DFT results

Crystal, Space group, System, Theory, Remark, Result
InBiS3, Pnma, "S_Bi, optimal growth conditions for forming the defect", r2SCAN+rVV10 with HSE06 band edges, further charges may be stable, ΔEf(q = +1) with the Fermi energy at the VBM 0.31 eV; ΔEf(q = 0) with the Fermi energy at the VBM 1.48 eV; ΔEf(q = -1) with the Fermi energy at the VBM 2.59 eV
Cu3Tb3Sb4, I-43d, "Tb_i, optimal growth conditions for forming the defect", r2SCAN with HSE06 band edges, -, defect formation energy E^f for a mid-gap Fermi level 5.78 eV
Ga6Au2Pt, Immm, -, r²SCAN, -, "per-atom electron population of the occupied Ga(4p) states 2.0; gallium 4p band centre (filled states only, Fermi level at zero) -3.97 eV"
Bi5Al3Cl12, R-3c, -, r2SCAN+rVV10, without LO-TO splitting, highest-frequency Γ mode without LO–TO splitting 508 cm-1
Ba2IClF2, P4mm, -, r2SCAN+rVV10, -, Ba–F nearest-neighbor distance 2.60 Å; Ba–Cl nearest-neighbor distance 3.28 Å; Ba–I nearest-neighbor distance 3.54 Å
Ag2LiPd3Sc6, Immm, -, GGA-PBEsol, -, average DOS within approximately ±0.4 eV of the Fermi level 0.828 states/eV per atom; Hill shear modulus 35.03 GPa; Young's modulus (Voigt–Reuss–Hill average) 93.80 GPa; highest Γ-point phonon frequency of the simulation cell 378.1 cm-1; formation energy referenced to the Fm-3m phases of Sc2PdAg and Sc2PdLi -1.427 meV per atom; νH 0.339
C6H8ClNO2, P2_1/c, -, r2SCAN+rVV10, -, formation energy -0.38 eV atom⁻¹
C20H20N2NiO10, P-1, -, r2SCAN+rVV10, -, effective hole mass 14° away from the [10−1] direction 10 m_e; effective hole mass 24° away from the [111] direction 20 m_e; hole effective mass mh* at 14° from [010] 46 m_e
Cs2InI5, P4/mmm, -, r2SCAN+SOC, -, volume per atom 52.0 Å^3/atom
V5Ti3MgO16, P1, -, r2SCAN+U, -, V–O nearest-neighbor distance 1.79 Å; Ti–O nearest-neighbor distance 1.83 Å; Mg–O nearest-neighbor distance 1.97 Å
Au2Ni4Ge7, C2/m, -, r²SCAN, -, Ni–Ge nearest-neighbor distance 2.37 Å; Au–Ge nearest-neighbor distance 2.63 Å
Ti2Co2SiGe, Pmc21, Pmc21 order with 67% unlike pairs, HSE, -, computed band gap 0.00 eV